According to r²SCAN+rVV10, Ni2NbSe3 (P21/m) has a unit cell volume (Z = 2) of 230.3 Å³.